Calculated properties

According to HSE06, sodium magnesium cobalt fluoride (Na2MgCoF7) (Imma) has a computed band gap of 4.33 eV.